[PET-OMat-S (machine-learned potential)] Be3MnAu3Hg (R3, No. 146): volume of the unit cell (hexagonal axes) = 351.4 Å³, number of atoms in the cell = 24
[r2SCAN] HfTaSi (I4/mmm, No. 139): volume of the unit cell (Z = 4) = 212.5 Å³, volume per atom = 17.71 Å³
[LDA] Ti7W6O30 (P3, No. 143): volume of the unit cell = 518.7 Å³, number of atoms in the cell = 43
[r²SCAN+rVV10] MgNiFeSnSe4 (P2_1/m, No. 11): volume of the unit cell = 706.2 Å³, number of atoms in the cell = 32
[PBEsol] LiAgSr2Te2F2 (P-4m2, No. 115): volume of the unit cell (Z = 1) = 173.4 Å³, volume per atom = 21.67 Å³
[r2SCAN] SrSn2N2 (P-3m1, No. 164): volume of the unit cell (Z = 1) = 98.35 Å³, volume per atom = 19.67 Å³
[r²SCAN+D3(BJ)] NbMoSe4 (Pmma, No. 51): volume of the unit cell (Z = 2) = 254.6 Å³
[GFN1-xTB (tight binding)] PbSi3Ge4 (P3m1, No. 156): volume of the unit cell (8 atoms) = 201.0 Å³
[r2SCAN] PbSnSe2 (R3m, No. 160): volume of the unit cell (hexagonal axes) = 357.1 Å³, number of atoms in the cell = 12
[r²SCAN+U+rVV10] Cs3Fe2I2Cl7 (C2/m, No. 12): volume of the unit cell = 878.9 Å³, number of formula units Z = 2, volume per atom = 31.39 Å³
[r²SCAN+rVV10] Cu3Au-type MnPt3: volume of the unit cell (4 atoms) = 59.41 Å³, volume per atom = 14.85 Å³
[r2SCAN] Ra2CrH6 (Fm-3m, No. 225): volume of the unit cell (Z = 4) = 569.2 Å³, volume per atom = 15.81 Å³
[PBEsol] SrY2O2 (I4/mmm, No. 139): volume of the unit cell (Z = 2) = 269.8 Å³
[MS2] Zn2GeO4 (Cmmm, No. 65): volume of the unit cell (14 atoms) = 145.4 Å³, volume per atom = 10.38 Å³
[SevenNet-0 (machine-learned potential)] CoPt2NiAl4 (Pm): volume of the unit cell (8 atoms) = 111.7 Å³
[SevenNet-l3i5 (machine-learned potential)] ordered PtGe0.5Sn0.5 (Pmmn, No. 59): volume of the unit cell (8 atoms) = 154.5 Å³, volume per atom = 19.31 Å³